Computed values

| Compound | Symmetry | Theory | Remark | Net moment per formula unit [μB] |
|---|---|---|---|---|
| CO6SSr2 | Pm | r2SCAN | - | 0.00 |
| caesium hexafluoroosmate(V) | R-3m | r²SCAN+SOC | other calculations of this phase find no net moment | 2.92 |
| Al2O6TiY | P-3m1 | r2SCAN | another spin order may be lower | 1.0 |
| Be2CuHgInTe5 | C2221 | HSE06 | - | 0.00 |
| BiO3Rh | Pnma | r2SCAN | - | 0.00 |
| LiF·2H2O | I-42d | r²SCAN+rVV10 | - | 0.00 |
| Ca2ScSbO6 | R3 | r2SCAN | - | 0.00 |
| BaLi2Sn | Pmmn | PBE | - | 0.00 |
| Ag2Co2CuRu | C2/m | PBEsol | another spin order may be lower | 4.76 |
| Fe3Ga28N32Zn | P3m1 | PBEsol | the magnetic order is undecided | 4.40 |
| MnCu2O3 | Pmmn | PBE+U | - | 0.00 |
| Al2SnTe | I-42d | HSE06+D3 | - | 0.00 |
| MoMnIrGe | F-43m | OFR2 | doubtful | 2.10 |
| MoO32Y15 | Cm | r2SCAN | the magnetic order is undecided | 1.00 |
| CuO6Sn2Zn | R3 | PBEsol | another spin order may be lower | 1.0 |
| AgF8Na2Tc | Cmmm | r2SCAN | - | 0.00 |